Calculated properties

Formula, Space group, Case, Method, Remark, Result
Pd5Au4Zn, P4/mmm, -, r²SCAN, -, average Bader volume of Pd 15.4 Å^3; average Bader volume of Au 17.4 Å^3; average Bader volume of Zn 10.6 Å^3
K2UTiSe4, P2/m, -, r2SCAN+rVV10, -, electron effective mass along b 0.71 m₀; conduction-band effective mass at 6° from the a axis 1.3 m₀; effective electron mass at 6° to the ab-plane normal 4.2 m₀
C16H14N4O2S, P-1, -, r2SCAN+rVV10, -, V_zz(S) 4.13 ×10²¹ V/m²; EFG asymmetry (S) 0.12; modulus of the sulfur nuclear quadrupole coupling e²Qq/h 6.92 MHz; highest S NQR frequency 3.47 MHz
BiTiNbO6, P1, T/K = 300, r²SCAN, -, lattice contribution to the thermal conductivity along a within one grain of size 100 nm 1.7 W m⁻¹ K⁻¹; grain-interior phonon thermal conductivity parallel to b at 100 nm grain size 1.6 W m⁻¹ K⁻¹; c-axis κ_ph within one 100 nm crystallite 2.2 W m⁻¹ K⁻¹
PtCu7Zn4, P-1, -, r²SCAN, -, platinum 5d density of states at the Fermi energy per eV per platinum atom 0.33; copper 3d density of states at the Fermi energy per eV per copper atom 0.10; zinc 3d density of states at the Fermi energy per eV per zinc atom 0.008
CsMnScSe3, Cmcm, -, r2SCAN+rVV10, -, mean net atomic charge of Cs from Bader analysis 0.80 e; mean net atomic charge of Mn from Bader analysis 1.02 e; mean net atomic charge of Sc from Bader analysis 1.80 e; mean net atomic charge of Se from Bader analysis -1.21 e
ZrCu2Ga2, I4/mmm, -, r²SCAN, -, gallium 4p occupation number per atom 2.7; Ga 4p-band center vs. E_F (occupied states) -3.08 eV
C16H21NOTi, P-1, -, r2SCAN+rVV10, -, V_zz(N) 6.16 ×10²¹ V/m²; EFG asymmetry (N) 0.37; modulus of the nitrogen nuclear quadrupole coupling e²Qq/h 3.04 MHz; highest N NQR frequency 2.56 MHz; V_zz(Ti) 6.86 ×10²¹ V/m²; EFG asymmetry (Ti) 0.30
Tl2AgCu2F7, I4/mmm, -, r2SCAN+U, -, shortest Cu–F bond length 1.88 Å; shortest Ag–F bond length 2.75 Å; shortest Tl–F bond length 2.84 Å
CaBiInCl6, P-31c, -, r2SCAN+rVV10, -, V_zz(Ca) 0.35 ×10²¹ V/m²; EFG asymmetry (Ca) 0.00; modulus of the calcium nuclear quadrupole coupling e²Qq/h 0.345 MHz; highest Ca NQR frequency 0.074 MHz; V_zz(Bi) 2.54 ×10²¹ V/m²; EFG asymmetry (Bi) 0.00
LaMn2Ga2, I4/mmm, -, r²SCAN, not the ground state, crystallographic density D_x 6.261 g cm⁻³; average nearest-neighbor distance ⟨d_NN⟩ 2.743 Å; lattice parameter along the a axis 4.315 Å; lattice parameter c 11.06 Å; average nearest-neighbor distance at the 4-coordinate Mn site 2.598 Å
Ti4CuInN2, P-6m2, -, r²SCAN, -, titanium 3d density of states at the Fermi energy per eV per titanium atom 0.86; copper 3d density of states at the Fermi energy per eV per copper atom 0.21; indium 5s density of states at the Fermi energy per eV per indium atom 0.014; indium 5p density of states at the Fermi energy per eV per indium atom 0.12; nitrogen 2p density of states at the Fermi energy per eV per nitrogen atom 0.058
Mn5SiP2, Immm, -, r²SCAN, -, unscreened plasma energy of the conduction electrons 3.10 eV; lowest plasmon excitation energy 19.26 eV; solar absorptivity of the opaque material 45 %; visible light transmittance of a 10 nm film 28 %; average imaginary part of the interband relative permittivity (800–2500 nm) 37
Sc3ZrO, Cm, (11-1)-oriented surface, r²SCAN, -, γ_surf 1.50 J/m2
amorphous Si50Mg31Ti10Y9 oxynitride with 32% N, -, -, a learned potential, -, dens. 3.109 g cm⁻³; atomic number density ρ_0 80.601 atoms/nm³; average coordination number of the cations 4.574
BaAl2S4, P4/nbm, -, r2SCAN+rVV10, -, Ba RMS displacement per axis at 0 K 0.042 Å; Al RMS displacement per axis at 0 K 0.052 Å; S RMS displacement per axis at 0 K 0.054 Å
HgCd5O6, C2/m, -, r²SCAN, -, elastic tensor component C11 203 GPa; elastic tensor component C12 116 GPa; elastic tensor component C13 114 GPa; elastic tensor component C22 210 GPa; elastic tensor component C23 115 GPa; elastic tensor component C33 208 GPa
scheelite-type CaZnF4, -, antisite Ca on the Zn sublattice (Ca_Zn), r2SCAN with HSE06 band edges, -, emission linewidth at 300 K for electron capture by the +1 charge state 1.04 eV
SrCu4Ge2, Cmmm, -, r²SCAN, -, hyperbolic spectral bandwidth Δ(ħω) 0.00 eV; average imaginary part of the interband relative permittivity (800–2500 nm) 18
jeppeite (K2Ti6O13), -, -, r²SCAN, -, vibrational contribution to the free energy at 50 K 69 meV/atom; vibrational contribution to the free energy at 100 K 68 meV/atom; vibrational contribution to the free energy at 200 K 60 meV/atom; vibrational contribution to the free energy at 298 K 44 meV/atom; vibrational contribution to the free energy at 600 K -38 meV/atom; vibrational contribution to the free energy at 1000 K -203 meV/atom
CaTcO3, Pnma, -, r²SCAN, -, shortest Tc–O bond length 2.00 Å; shortest Ca–O bond length 2.31 Å
MgV4O10, Amm2, -, r2SCAN+U shifted to the HSE06 gap, -, "n (E ∥ a, λ = 589 nm) 2.07; RI at 589 nm (along b) 1.99; c-axis refractive index at 589 nm 2.12"
C14H17FO4, P-1, -, r2SCAN+rVV10, -, hole effective mass at 14 degrees from the crystallographic a direction 35 m₀
Sr2Ca6P, Fm-3m, -, r²SCAN, -, formation enthalpy -0.31 eV per atom
Fe3CoAl4, P4/mmm, -, r²SCAN, -, site magnetic moment (max.) 2.19 μB; net magnetization 0.00 T; magnitude of the spin polarization at the Fermi level 0.00 %; energy gain of the FM state over the most stable alternative spin configuration -47 meV per magnetic atom
Au2CdTe2, P21/m, -, OFR2, doubtful: it includes the strain energy of another functional's geometry, formation enthalpy -0.06 eV per atom
In3O3N, Ima2, -, r²SCAN, -, CIE L* 48; redness (a*) -1; color parameter b* -1; C* 2
Ca3Ir2Ga3, Pnma, -, r²SCAN, -, formation enthalpy -0.70 eV per atom
Ra2MnThO6, Fm-3m, -, r2SCAN + SOC, -, μ_orb of Mn (spins ∥ [1 1 −1]) -0.035 μB; μ_orb of Mn (spins ∥ [1 −1 0]) -0.035 μB
K3PtIn3O8, R-3m, -, r²SCAN, -, electron density-of-states effective mass 2.0 m₀; N_C (300 K) 6.9e+19 cm^-3; energy distance from the lowest conduction band to the next 0.77 eV; hole effective mass m_p* 2.5 m₀; hole DOS effective mass 4.2 m₀; effective density of states for holes at T = 300 K 2.1e+20 cm^-3
ordered Mg0.25Zn0.75S, I-42m, "(110)-oriented surface, Zn2S2 termination above MgZnS2, from the bulk band edges", HSE, -, surface ionization potential 7.07 eV
Mg2InPN4, Pmn21, "antisite In on the Mg sublattice (In_Mg), Δμ from equilibrium with the host's decomposition products", r2SCAN with HSE06 band edges, -, formation energy in the +1 charge state with the Fermi level at the valence band maximum -2.05 eV; formation energy in the 0 charge state with the Fermi level at the valence band maximum 1.12 eV; formation energy in the -1 charge state with the Fermi level at the valence band maximum 4.81 eV